Computed values

When Rb3PtO2 (Pnnm) is calculated with r²SCAN+rVV10, the shortest Pt–O distance is 1.94 Å and the shortest Rb–O distance is 2.68 Å.